| formula | space group | system | functional | result |
|---|---|---|---|---|
| Hg3ZrSe2F6 | P-3m1 | - | HSE06 | calculated smallest direct gap 4.85 eV; calculated band gap including spin-orbit coupling 4.48 eV; calculated SOC-corrected minimum direct gap 4.88 eV |
| Zr2FeNiSb2 | I-42d | - | r²SCAN | root-mean-square displacement of Zr along one axis at 0 K 0.034 Å; root-mean-square displacement of Fe along one axis at 0 K 0.038 Å; root-mean-square displacement of Ni along one axis at 0 K 0.040 Å; root-mean-square displacement of Sb along one axis at 0 K 0.032 Å |
| tetragonal Hf₅FeCo₄ | P4/mmm | - | r²SCAN | average volume per atom 15.8 Å³ per atom |
| rhombohedral BiSb₂Te₄ | R3̄m | - | r2SCAN+rVV10 | real part ε_1 of the complex permittivity for 633 nm light -25; ε_2 at 633 nm 43 |
| monoclinic KFeS₂ | C2/c | T/K = 300 | r²SCAN | median heat-carrier speed in the least thermally conductive direction 1.3 km s⁻¹; median lifetime of heat-carrying phonons along the direction of lowest thermal conductivity 4.1 ps |
| monoclinic CsH₅I₂O₆F₄ | P2₁/c | - | r2SCAN with spin–orbit coupling | VB spin splitting 0.00 meV; linear-in-k valence-band spin-splitting parameter 0.00 eV Å; spin-splitting energy ΔE (CB) 0.00 meV; CB spin-splitting coefficient α 0.00 eV Å |
| orthorhombic CaLa₂H₈ | Immm | - | r²SCAN | La quadrupolar coupling magnitude 26.8 MHz; highest-frequency La NQR line 5.64 MHz |
| orthorhombic K₂PdTe₂ | Immm | (100)-oriented surface, film thickness 10.0 Å | HISS | calculated E_g 0.00 eV |
| orthorhombic AlPS₄ | I222 | - | r2SCAN+rVV10 | root-mean-square displacement of aluminum atoms along a at 298 K 0.100 Å; root mean square displacement (RMSD) of Al along the crystallographic b axis at 298 K 0.182 Å; root-mean-square displacement of aluminum along the c axis at 298 K 0.184 Å; root-mean-square displacement of phosphorus atoms along a at 298 K 0.099 Å; root mean square displacement (RMSD) of P along the crystallographic b axis at 298 K 0.164 Å; root-mean-square displacement of phosphorus along the c axis at 298 K 0.157 Å |
| cubic Na₂AgSn | F4̄3m | - | LDA | B_0 43 GPa |
| sphalerite-type CdTe | - | In_Cd center | HSE06 | total magnetisation (charge state +1) 0 μ_B |
| monoclinic Rb₃CeDy₂S₆ | C2/m | - | r2SCAN+rVV10 shifted to the HSE06 gap | long-wavelength index of refraction 2.00; electronic contribution to the dielectric constant 3.99; real refractive index (589 nm) 2.05; optical birefringence (λ → ∞) 0.076; birefringence (λ = 589 nm) 0.088; Abbe number 27 |